Calculated properties

Formula, Functional, Interfacial separation [Å]
Li(110) deposited on SiC(11−20) (4H structure), r2SCAN+rVV10, 1.42
Al(111) deposited on YAlO3(001) (orthorhombic perovskite structure), r2SCAN+rVV10, 1.90
Au(111) deposited on TiO2(101) (anatase structure), r2SCAN+rVV10, 2.33
Ru(0001) deposited on Al-terminated LiAlO2(101) (γ-LiAlO2 structure), r2SCAN+rVV10, 1.73
Pt(111) deposited on Mo2N(101) (anti-anatase structure), r2SCAN+rVV10, 1.92
CuPd(110) deposited on ZnTiO3(0001) (ilmenite structure), r2SCAN+rVV10, 1.90
RuAl(110) deposited on Pd2Si(10−11) (Fe2P structure), r2SCAN+rVV10, 1.81
Pt(111) deposited on InTaO4(010) (wolframite structure), r2SCAN+rVV10, 2.08